DFT results

- La7GeP5 (space group Cmcm, No. 63): r²SCAN+rVV10 total spin moment per formula unit 0.78 μB
- Cr2PtSe2Te4 (space group P3m1, No. 156): PBE (remark: another spin order may be lower) net magnetic moment 5.17 μB per formula unit
- Li12ReMoN8 (space group P-4m2, No. 115): r2SCAN (remark: another spin order may be lower) net moment per formula unit 1.00 μB
- AuGaS2 (space group Ibam, No. 72): r²SCAN+rVV10 total magnetic moment 0.00 μB/formula unit
- MnVWO6 (space group P42nm): r²SCAN+U (remark: the magnetic order is undecided) total magnetic moment per formula unit 6.00 μB
- GdBr2Cl (space group C2/m, No. 12): r²SCAN+rVV10 magnetic moment 0.00 μB per formula unit
- Sc2Si2S7 (space group C2): r2SCAN total spin moment 0.00 μB/formula unit
- CoNiRhAl (space group I-4m2): PBE (remark: another spin order may be lower) net moment 2.09 μB/formula unit